compound & symmetry & method & result \\
\hline
TaNiZn & P-62m & r2SCAN & shortest Ni–Zn distance 2.48 Å; shortest Ta–Ni distance 2.64 Å \\
Ag$_3$Sr$_2$Ba & P4/mmm & r2SCAN & shortest Sr–Ag distance 3.35 Å; shortest Ba–Ag distance 3.55 Å \\
Ta3NbC4 & Cmmm & r2SCAN & shortest Ta–C distance 2.22 Å; shortest Nb–C distance 2.25 Å \\
Na$_2$Fe(SO$_4$)$_2$·2H$_2$O & P2$_1$/c & r²SCAN+U & shortest H–O distance 0.98 Å; shortest S–O distance 1.46 Å; shortest Fe–O distance 2.09 Å; shortest Na–O distance 2.33 Å \\
PdMgBaGe$_2$ & I$\bar{4}$m2 & r2SCAN & closest Ge–Ge contact distance 2.62 Å; shortest Mg–Ge distance 2.68 Å; shortest Pd–Ge distance 2.68 Å; shortest Ba–Ge distance 3.44 Å \\
Mg$_7$Ca$_2$ & R$\bar{3}$m & r2SCAN & closest Mg–Mg contact distance 3.05 Å; shortest Ca–Mg distance 3.55 Å \\
UNa$_4$Se$_5$ & I4/m & r²SCAN+rVV10 & shortest U–Se distance 2.65 Å; shortest Na–Se distance 2.88 Å \\
Sn$_2$CoY$_3$ & Pnma & r2SCAN & shortest Co–Sn distance 2.64 Å; shortest Y–Co distance 2.93 Å \\
Ag3BrCl3 & P21/m & r²SCAN+rVV10 & shortest Ag–Cl distance 2.57 Å; shortest Ag–Br distance 2.60 Å \\
InScS$_3$ & Cmc2$_1$ & r²SCAN+rVV10 & shortest In–S distance 2.40 Å; shortest Sc–S distance 2.54 Å \\
IrCaF$_5$ & C2/c & r2SCAN & shortest Ir–F distance 1.99 Å; shortest Ca–F distance 2.19 Å \\
La2GeMoO8 & I-4 & r2SCAN & shortest Mo–O distance 1.77 Å; shortest Ge–O distance 1.78 Å; shortest La–O distance 2.50 Å \\
PtY$_4$AsTe$_2$ & P2/m & r²SCAN+rVV10 & shortest Y–Pt distance 2.81 Å; shortest Y–As distance 2.87 Å; shortest Y–Te distance 3.11 Å \\
C$_{15}$H$_{18}$O$_3$S & P2$_1$ & r²SCAN+rVV10 & shortest C–H distance 1.08 Å; shortest C–O distance 1.21 Å; closest C–C contact distance 1.39 Å; shortest O–S distance 1.45 Å \\
Tl2LaTbSe4 & P2/m & r²SCAN+rVV10 & shortest Tb–Se distance 2.89 Å; shortest La–Se distance 2.99 Å; shortest Tl–Se distance 3.27 Å \\
GaZn$_{11}$La & C2/m & r2SCAN & closest Zn–Zn contact distance 2.52 Å; shortest Zn–Ga distance 2.61 Å; shortest La–Zn distance 3.19 Å \\
CoRh2Te6 & C2/m & r²SCAN+rVV10 & shortest Co–Te distance 2.54 Å; shortest Rh–Te distance 2.64 Å \\
AuSrBaSb & F$\bar{4}$3m & r²SCAN+rVV10 & shortest Ba–Au distance 3.48 Å; shortest Ba–Sb distance 3.48 Å; shortest Sr–Au distance 3.48 Å \\
InRuLa$_4$ & F$\bar{4}$3m & r2SCAN & shortest La–Ru distance 2.84 Å; closest In–In contact distance 3.20 Å; shortest La–In distance 3.45 Å \\
Pb$_2$Ag$_2$YLa & P3m1 & r2SCAN & shortest Ag–Pb distance 2.86 Å; shortest Y–Ag distance 3.11 Å; shortest La–Ag distance 3.24 Å \\
Zn$_3$Ag$_2$Ac & P6/mmm & r2SCAN & shortest Ag–Zn distance 2.76 Å; shortest Ac–Ag distance 3.23 Å \\
InAuSr$_2$ & P4/mmm & r2SCAN & shortest Sr–Au distance 3.31 Å; shortest Sr–In distance 3.52 Å \\
Sn$_4$AgIr$_3$La$_2$ & P$\bar{4}$m2 & r2SCAN & shortest Ir–Sn distance 2.58 Å; shortest Ag–Sn distance 2.70 Å; shortest La–Ir distance 3.46 Å \\
PuCa$_2$Rb$_3$O$_6$ & C2/m & r²SCAN+U & shortest Pu–O distance 2.17 Å; shortest Ca–O distance 2.40 Å; shortest Rb–O distance 2.84 Å \\
Hf4AlSnC2 & No. 187 & r2SCAN & shortest Hf–C distance 2.26 Å; shortest Hf–Al distance 2.99 Å; shortest Hf–Sn distance 3.06 Å \\
MnAg$_3$TlSe$_4$ & P$\bar{4}$3m & r²SCAN+rVV10 & shortest Mn–Se distance 2.45 Å; shortest Ag–Se distance 2.63 Å; shortest Tl–Se distance 2.96 Å \\
AlWV & P3m1 & r2SCAN & shortest V–W distance 2.61 Å; shortest V–Al distance 2.68 Å \\
sodalite-type Na$_4$Al$_3$Si$_3$O$_{12}$BH$_4$ & - & r2SCAN & shortest H–B distance 1.22 Å; shortest Si–O distance 1.62 Å; shortest Al–O distance 1.74 Å; shortest Na–O distance 2.33 Å \\
Ni$_6$MoSc & Pmm2 & r2SCAN & closest Ni–Ni contact distance 2.41 Å; shortest Mo–Ni distance 2.53 Å; shortest Sc–Ni distance 2.55 Å \\
Co$_5$TbP$_3$ & Pnma & r2SCAN & shortest Co–P distance 2.13 Å; shortest Tb–P distance 2.78 Å \\
Sc8Al2Sn & C2/m & r2SCAN & shortest Sc–Al distance 2.86 Å; shortest Sc–Sn distance 3.00 Å \\
InLiFr$_2$As$_2$ & Ibam & r²SCAN+rVV10 & shortest In–As distance 2.71 Å; shortest Li–As distance 2.82 Å; shortest Fr–As distance 3.65 Å \\